Computed values

Crystal & Symmetry & Case & Method & Remark & Result & measured \\
\hline
VIrAl$_{2}$ & No. 123 & - & r²SCAN & - & interband ε2 (3 eV) 16; interband ε2 (5 eV) 7.8 & - \\
PbErCuS3 & Cmcm & - & HSE & 4f levels left out & calculated band gap 2.41 eV & - \\
BiInSn$_{2}$Te$_{4}$ & No. 119 & - & r²SCAN+rVV10 & - & field gradient Vzz (Bi) 13.9 ×10²¹ V/m²; field gradient's asymmetry (Bi) 0.00; quadrupole coupling size (Bi) 142 MHz; highest NQR line (Bi) 23.6 MHz; field gradient Vzz (In) 1.66 ×10²¹ V/m²; field gradient's asymmetry (In) 0.00 & - \\
TiFeRhGe & No. 216 & - & r²SCAN & - & lowest optical phonon at the zone centre (negative if imaginary) 191.1 cm⁻¹ & - \\
Li$_{2}$TaO$_{3}$ & No. 12 & - & LAK & - & calculated band gap 0.86 eV & - \\
La$_{3}$InO$_{6}$ & No. 36 & Mg$_\text{In}$ defect & r²SCAN with HSE06 band edges & - & zero phonon line (electron capture at charge 0) 3.36 eV & - \\
Gd$_{5}$Pb$_{3}$ & No. 193 & - & r²SCAN & - & electrons per atom (filled shells, Gd 5d) 2.0; band centre from the Fermi level (filled shells, Gd 5d) -1.50 eV; electrons per atom (filled shells, Gd 4f) 7.0; band centre from the Fermi level (filled shells, Gd 4f) -5.67 eV; electrons per atom (filled shells, Pb 6s) 1.4; band centre from the Fermi level (filled shells, Pb 6s) -8.55 eV & - \\
Ag$_{3}$Sc(PO$_{4}$)$_{2}$ & No. 12 & - & r²SCAN & - & electron mass (at 5° from [10−1]) 0.51 m_e; electron mass (at 6° from [101]) 0.63 m_e; electron mass (along b) 0.83 m_e & - \\
CuAl2-type AgIn$_{2}$ & - & biaxially strained by -2% in the (001) plane & r²SCAN & - & lowest optical phonon at the zone centre (negative if imaginary) 47.13 cm⁻¹ & - \\
Na2Ni5O10 & P-1 & - & r²SCAN+U & - & energy above hull 19 meV/atom; density 4.35 g/cm³ & - \\
PdPS & Pbcn & electrons & HSE06 + spin-orbit coupling & - & highest power factor over relaxation time (300 K) 17 ×10¹⁰ W/(m K² s); highest power factor over relaxation time (600 K) 35 ×10¹⁰ W/(m K² s); highest power factor over relaxation time (900 K) 54 ×10¹⁰ W/(m K² s) & - \\
ordered In$_{0.2}$Al$_{0.8}$Sb & No. 44 & - & r²SCAN & - & powder d 73.7 pm/V; largest d with pump and harmonic polarised alike 104 pm/V; Miller ratio 0.078 pm/V & - \\
Mg$_{2}$Sc$_{2}$Cu$_{3}$Zn & No. 115 & - & HSE & - & calculated band gap 0.00 eV & - \\
polar orthorhombic HfO$_{2}$ & No. 29 & F$_\text{O}$–Sc$_\text{Hf}$ center & HSE & - & transition level above valence band (+1/0) 0.49 eV; transition level below conduction band (+1/0) 5.60 eV; transition level above valence band (0/-2) 5.64 eV; transition level below conduction band (0/-2) 0.44 eV & - \\
amorphous Ta–Zr–Ge–O (12.5 at.% Ta, 12.5 at.% Zr, 6.2 at.% Ge and 68.8 at.% O) & - & - & r²SCAN+rVV10 & a learned potential made the glass & Cahill-Pohl minimum thermal conductivity at 300 K 0.87 W/(m K); Cahill-Pohl minimum thermal conductivity at high temperature 0.95 W/(m K); longitudinal speed of sound 4.52 km/s; transverse speed of sound 2.49 km/s & - \\
NaPb$_{2}$MoF$_{8}$ & No. 10 & - & r²SCAN+U & - & electron mass (at 24° from [10−1]) 0.63 m_e; electron mass (at 9° from [101]) 1.1 m_e; electron mass (along b) 1.5 m_e & - \\
tetragonal SrCuO$_{2}$ & - & - & r²SCAN+D3(BJ)-ATM & - & calculated band gap 0.00 eV & SrCuO2 (phase not stated): optical gap = 1.8 eV (charge-transfer gap) \\
Mg$_{3}$YLu$_{2}$Pd$_{2}$Au & No. 38 & - & r²SCAN & - & energy of formation -0.70 eV per atom & - \\
La$_{2}$AgIn & No. 225 & - & r²SCAN & - & unscreened plasma energy of free electrons 2.70 eV; lowest plasmon 10.71 eV; plasmonic quality −ε1/ε2 at 633 nm 0.05; sunlight absorbed by an opaque piece 42 %; daylight through a 10 nm film 25 %; mean interband ε2 from 800 to 2500 nm 38 & - \\
β-CaB$_{4}$O$_{7}$ & - & conduction-band electrons & r²SCAN + spin-orbit coupling & - & highest power factor over relaxation time (300 K) 6.2 ×10¹⁰ W/(m K² s); highest power factor over relaxation time (600 K) 14 ×10¹⁰ W/(m K² s); highest power factor over relaxation time (900 K) 18 ×10¹⁰ W/(m K² s) & - \\
Y3CoGa3Sn2 & P-62m & - & r²SCAN & - & sizes of spin moments (with spin-orbit coupling, Co) 0.83 μB; net spin moment (with spin-orbit coupling) 0.55 μB per formula unit & - \\
ordered In$_{0.75}$Ga$_{0.25}$P$_{0.5}$As$_{0.5}$ & No. 38 & - & evGW@r²SCAN & - & calculated smallest direct gap 0.869 eV & - \\
La2(SeO3)3 & Pnma & at 300 K & r²SCAN & - & frequency below which heat is carried in 100 nm grains (50%) 44 cm-1; frequency below which heat is carried in 100 nm grains (90%) 207 cm-1 & - \\
Y$_{4}$Ti$_{3}$GeO$_{14}$ & No. 166 & Ge$_\text{Ti}$ defect, in the growth limit that most favours this defect & r²SCAN with HSE06 band edges & further charges may be stable; Its formation energy is below zero at every Fermi level, so either the crystal takes up this defect in bulk, or a competing phase that would limit it isn't listed & formation energy with Fermi level in mid gap -0.13 eV & - \\
Th2PbC & P63/mmc & - & r²SCAN & - & bulk modulus 87 GPa & - \\
BaGaAlS$_{4}$ & No. 125 & hole transport & r²SCAN + spin-orbit coupling & - & Seebeck coefficient at 300 K (doping 1e+18 per cm³) 577 μV/K; Seebeck coefficient at 300 K (doping 1e+19 per cm³) 383 μV/K; Seebeck coefficient at 300 K (doping 1e+20 per cm³) 211 μV/K; Seebeck coefficient at 300 K (doping 1e+21 per cm³) 72 μV/K & - \\
BaCu$_{2}$Ga & No. 194 & - & r²SCAN & - & wavelength (dip in reflectance) 400 nm; reflectance (dip in reflectance) 23 % & - \\
V$_{2}$WO$_{8}$ & No. 8 & - & HSE06 with independent particles, at long wavelengths & - & long-wave birefringence by independent particles on HSE06's bands 0.110; long-wave refractive index by independent particles on HSE06's bands 2.20 & - \\
Ag$_{2}$(NO$_{3}$)Br & No. 62 & - & HSE & - & calculated least direct gap 3.44 eV; calculated band gap with spin-orbit coupling 3.10 eV & - \\
VRh$_{6}$Zn & No. 123 & - & r²SCAN & - & net moment 0.00 μB per atom & - \\
Sc$_{6}$Rh$_{5}$In & No. 71 & - & r²SCAN & - & absorption of a small sphere in water (400 to 700 nm) 22 μm²/μm³; absorption of a small sphere in water (700 to 1350 nm) 6.5 μm²/μm³ & - \\
ordered Ba$_{0.5}$Sr$_{0.5}$Zn & No. 123 & neutral O$_\text{i}$ defect, 32-atom supercell, elemental reference states & HSE & doubtful: it includes the strain energy of another functional's geometry & defect formation energy -3.90 eV & - \\